Compound	Space group	Method	Result
ordered BeS0.2Te0.8	R3m, no. 160	GFN1-xTB (tight binding)	unit cell volume (hexagonal axes, 30 atoms) 605.6 Å³
LaPt2Ge3	I4/mmm, no. 139	DFT-r2SCAN	unit cell volume (24 atoms) 474.5 Å³
ScRhIn5	P4/mmm, no. 123	DFT-r2SCAN	unit cell volume 152.9 Å³; number of formula units Z 1
SrPtSi	P2_13, no. 198	DFT-PBE	volume of the conventional unit cell 280.4 Å³; number of atoms in the cell 12